{"formula": "Eu2O7SbTi", "sg": "No. 46", "xc": "r2SCAN meta-GGA", "Bader volume averaged over Eu sites [Å³]": 15.9, "Bader volume averaged over Ti sites [Å³]": 7.0, "Bader volume averaged over Sb sites [Å³]": 9.0, "Bader volume averaged over O sites [Å³]": 13.4}
{"formula": "Ce3NaRb4S8", "sg": "No. 166", "xc": "r2SCAN+rVV10", "Bader volume averaged over Rb sites [Å³]": 28.0, "Bader volume averaged over Na sites [Å³]": 9.4, "Bader volume averaged over Ce sites [Å³]": 19.3, "Bader volume averaged over S sites [Å³]": 34.3}
{"formula": "F4GaTl", "sg": "No. 15", "xc": "r2SCAN meta-GGA", "Bader volume averaged over Tl sites [Å³]": 26.8, "Bader volume averaged over Ga sites [Å³]": 6.5, "Bader volume averaged over F sites [Å³]": 13.4}
{"formula": "Cs2HfCl8", "sg": "C2/m", "xc": "r2SCAN+rVV10", "Bader volume averaged over Cs sites [Å³]": 38.7, "Bader volume averaged over Hf sites [Å³]": 11.4, "Bader volume averaged over Cl sites [Å³]": 31.9}
{"formula": "C5H6N3NaO7", "sg": "P21/m", "xc": "r2SCAN+rVV10", "Bader volume averaged over Na sites [Å³]": 8.7, "Bader volume averaged over C sites [Å³]": 8.2, "Bader volume averaged over O sites [Å³]": 16.2, "Bader volume averaged over N sites [Å³]": 10.0, "Bader volume averaged over H sites [Å³]": 2.8}
{"formula": "Ag9Ti", "sg": "No. 12", "xc": "r2SCAN meta-GGA", "Bader volume averaged over Ti sites [Å³]": 11.6, "Bader volume averaged over Ag sites [Å³]": 17.8}
{"formula": "Ge3RhY3", "sg": "No. 12", "xc": "r2SCAN meta-GGA", "Bader volume averaged over Y sites [Å³]": 16.5, "Bader volume averaged over Rh sites [Å³]": 21.7, "Bader volume averaged over Ge sites [Å³]": 25.8}
{"formula": "Br4I2Rb", "sg": "No. 70", "xc": "r2SCAN+rVV10", "Bader volume averaged over Rb sites [Å³]": 29.2, "Bader volume averaged over I sites [Å³]": 40.9, "Bader volume averaged over Br sites [Å³]": 39.1}
{"formula": "CsLiZrCl6", "sg": "P-31c", "xc": "r2SCAN+rVV10", "Bader volume averaged over Cs sites [Å³]": 38.7, "Bader volume averaged over Li sites [Å³]": 3.6, "Bader volume averaged over Zr sites [Å³]": 11.6, "Bader volume averaged over Cl sites [Å³]": 33.1}
{"formula": "HfLa2O5", "sg": "No. 62", "xc": "r2SCAN meta-GGA", "Bader volume averaged over La sites [Å³]": 18.9, "Bader volume averaged over Hf sites [Å³]": 11.8, "Bader volume averaged over O sites [Å³]": 16.3}
{"formula": "MnBr2·4H2O", "sg": "P21/c", "xc": "r2SCAN+U+rVV10", "Bader volume averaged over Mn sites [Å³]": 10.8, "Bader volume averaged over O sites [Å³]": 17.1, "Bader volume averaged over H sites [Å³]": 2.1, "Bader volume averaged over Br sites [Å³]": 36.2}
{"formula": "AgGa4PdY2", "sg": "No. 38", "xc": "r2SCAN meta-GGA", "Bader volume averaged over Y sites [Å³]": 15.7, "Bader volume averaged over Pd sites [Å³]": 22.0, "Bader volume averaged over Ag sites [Å³]": 21.5, "Bader volume averaged over Ga sites [Å³]": 18.8}